First-principles data

* tetragonal SrPd₂Ge₂ (space group I4/mmm, tetragonal), on the lattice of CaPd2Ge2: PBEsol electronic density of states near the Fermi level (within about 0.2 eV) 0.570 states/eV per atom